First-principles data

r²SCAN+U gives PdMnCuO$_{4}$ (Imma, orthorhombic) a distance to the convex hull of 100 meV/atom and a crystallographic density D$_{x}$ of 6.25 g cm⁻³.
r2SCAN predicts that URbO$_{3}$Br (P2$_{1}$/m, monoclinic) has a distance to the convex hull of 0.0 meV/atom, a cohesive energy per atom of 5.52 eV atom⁻¹, a crystallographic density D$_{x}$ of 5.55 g cm⁻³ and a formation energy with SOC of -2.862 eV atom⁻¹.
r²SCAN+rVV10 gives Ba1 Br5 Tl1 Zn1 (C2/c) a distance to the convex hull of 99 meV/atom, a cohesive energy per atom of 3.20 eV atom⁻¹, a crystallographic density D$_{x}$ of 4.45 g cm⁻³ and a formation energy with SOC of -1.461 eV atom⁻¹.
r²SCAN+rVV10 predicts that ZnCdTe$_{2}$ (P$\bar{4}$m2, tetragonal) has a distance to the convex hull of 12 meV/atom, a cohesive energy per atom of 2.52 eV atom⁻¹, a crystallographic density D$_{x}$ of 5.76 g cm⁻³ and a formation energy with SOC of -0.505 eV atom⁻¹.
r²SCAN+U gives NiCu$_{2}$TeO$_{6}$ (I2$_{1}$2$_{1}$2$_{1}$, orthorhombic) a distance to the convex hull of 15 meV/atom, a crystallographic density D$_{x}$ of 6.24 g cm⁻³ and a formation energy with SOC of -1.048 eV atom⁻¹.
r2SCAN predicts that Ba2Y(BO3)2Cl (P21/m) has a distance to the convex hull of 0.0 meV/atom, a cohesive energy per atom of 6.44 eV atom⁻¹ and a crystallographic density D$_{x}$ of 4.47 g cm⁻³.
r2SCAN predicts that PuCaNa$_{2}$O$_{4}$ (P2/m, monoclinic) has a distance to the convex hull of 3 meV/atom, a cohesive energy per atom of 5.10 eV atom⁻¹, a crystallographic density D$_{x}$ of 5.85 g cm⁻³ and a formation energy with SOC of -2.765 eV atom⁻¹.
r²SCAN+rVV10 predicts that Ag$_{2}$BaS$_{2}$ (I4$_{1}$/amd, tetragonal) has a distance to the convex hull of 15 meV/atom, a cohesive energy per atom of 4.00 eV atom⁻¹ and a crystallographic density D$_{x}$ of 5.30 g cm⁻³.
r²SCAN+U predicts that CaCmV$_{2}$O$_{6}$ (Pc, monoclinic) has a distance to the convex hull of 0.0 meV/atom, a crystallographic density D$_{x}$ of 7.16 g cm⁻³, a net magnetisation of 4 μB per formula unit and a formation energy with SOC of -3.044 eV atom⁻¹.
r²SCAN+rVV10 predicts that C$_{18}$H$_{10}$N$_{2}$SSe (Pmn2$_{1}$, orthorhombic) has a distance to the convex hull of 242 meV/atom, a cohesive energy per atom of 5.45 eV atom⁻¹ and a crystallographic density D$_{x}$ of 1.81 g cm⁻³.
r²SCAN+rVV10 predicts that SeI$_{2}$Cl$_{6}$ (C2/c, monoclinic) has a distance to the convex hull of 63 meV/atom, a cohesive energy per atom of 1.84 eV atom⁻¹, a crystallographic density D$_{x}$ of 3.18 g cm⁻³ and a formation energy with SOC of -0.344 eV atom⁻¹.
r²SCAN+rVV10 predicts that InKFr$_{2}$Cl$_{6}$ (Fm$\bar{3}$m, cubic) has a distance to the convex hull of 0.0 meV/atom, a crystallographic density D$_{x}$ of 4.16 g cm⁻³ and a formation energy with SOC of -2.040 eV atom⁻¹.
r²SCAN+rVV10 gives Al$_{2}$CuTe$_{3}$I (Cm, monoclinic) a distance to the convex hull of 23 meV/atom, a cohesive energy per atom of 3.42 eV atom⁻¹, a crystallographic density D$_{x}$ of 4.87 g cm⁻³ and a formation energy with SOC of -0.470 eV atom⁻¹.
r2SCAN gives Pd$_{3}$Zr$_{3}$Sb$_{4}$ (I$\bar{4}$3d, cubic) a distance to the convex hull of 58 meV/atom, a cohesive energy per atom of 4.71 eV atom⁻¹, a crystallographic density D$_{x}$ of 8.58 g cm⁻³ and a formation energy with SOC of -0.754 eV atom⁻¹.
r²SCAN+U gives Ba3NbV2O9 (Cm) a distance to the convex hull of 19 meV/atom and a crystallographic density D$_{x}$ of 6.40 g cm⁻³.
r²SCAN+rVV10 gives CH$_{2}$N$_{4}$O (P4$_{1}$2$_{1}$2, tetragonal) a distance to the convex hull of 272 meV/atom, a cohesive energy per atom of 4.48 eV atom⁻¹ and a crystallographic density D$_{x}$ of 1.81 g cm⁻³.